Computed values

Within r²SCAN, CaAuZnGe2 in I-4m2 is found to have a mean Bader charge on calcium atoms of 1.43 e, a mean Bader charge on gold atoms of -0.82 e, a mean Bader charge on zinc atoms of 0.30 e and a mean Bader charge on germanium atoms of -0.45 e.
Within r²SCAN, Pd3SnSb2 in P21/m is found to have a DOS at E_F of 0.44 per eV per atom.
Gd on Ni's site in O1-NiO2 in P-3m1 was studied in r2SCAN+rVV10 with HSE06 band edges (remark: 4f levels left out), where its (+1/+2) CTL above the VBM equals 1.19 eV, its (+1/+2) CTL below the CBM equals 1.29 eV, its (0/+1) CTL above the VBM equals 1.64 eV, its donor ionization energy (0/+1) equals 0.84 eV, its acceptor ionization energy (−1/0) equals 1.67 eV and its (−1/0) CTL below the CBM equals 0.82 eV.
orthorhombic Ba2HoInS5 in Cmc2_1, orthorhombic was studied in r2SCAN+rVV10 (remark: 4f levels left out), where its computed lowest direct bandgap equals 2.16 eV.
Within r²SCAN, MgAg5 in Amm2 is found to have a mean Bader charge on magnesium atoms of 1.53 e and a mean Bader charge on silver atoms of -0.31 e.
rhombohedral Ba4CdRe2O12 in R3m, rhombohedral was studied in r²SCAN, where its energy separation ΔE to the next valence band equals 0.00 eV.
triclinic Ca2Zr7O16 in P1, triclinic was studied in r²SCAN, where its enthalpy of formation equals -3.6 eV per atom.
monoclinic Li2CO3·H2O in C2/c, monoclinic was studied in HSE06+D3, where its computed VBM–CBM gap equals 6.8 eV.
Within r²SCAN, tetragonal Cr3Mn in P4/mmm, tetragonal is found to have a modulus of rigidity (G) of 96.1 GPa, an E-modulus of 189 GPa, a Poisson's ratio of -0.02, a volumetric mass density of 6.49 g cm⁻³, a bulk modulus under hydrostatic loading of 60.5 GPa and an elastic anisotropy (universal index) of 0.08.
orthorhombic Sc2HfNi4Ge4 in Immm, orthorhombic was studied in r²SCAN, where its absorptive part of the interband relative permittivity at 0.5 eV equals 37, its absorptive part of the interband relative permittivity at 0.75 eV equals 25, its absorptive part of the interband relative permittivity at 1 eV equals 29, its absorptive part of the interband relative permittivity at 1.25 eV equals 30, its absorptive part of the interband relative permittivity at 1.5 eV equals 24 and its absorptive part of the interband relative permittivity at 2 eV equals 19.
cubic BaSrHfNbO6 in F-43m, cubic was studied in HSE, where its computed VBM–CBM gap equals 0.0 eV.
A Ba vacancy (V_Ba) in tetragonal BaSr2F6 in I4/mmm, tetragonal (in the growth limit that most favours this defect) was studied in r2SCAN with HSE06 band edges (remark: further charges may be stable), where its defect formation energy at mid-gap equals -1.03 eV.
Within r2SCAN+D3(BJ), rhombohedral AgBC4PN3 in R3m, rhombohedral (-1.2% uniaxial strain parallel to [11-20]) (remark: doubtful) is found to have a hole eff. mass (directional harmonic avg.) of 2.217 mₑ.
orthorhombic Ca3TeS2 in Immm, orthorhombic was studied in r2SCAN+rVV10, where its first-neighbor distance r(Ca–S) equals 2.81 Å and its first-neighbor distance r(Ca–Te) equals 2.98 Å.
monoclinic VSbS4 in C2/m, monoclinic was studied in r2SCAN+rVV10, where its cell volume per atom equals 21 Å³ per atom.
Within r²SCAN, tetragonal MgAgAu2 in I-4m2, tetragonal is found to have a first-neighbor distance r(Ag–Au) of 2.88 Å and a first-neighbor distance r(Mg–Au) of 2.88 Å.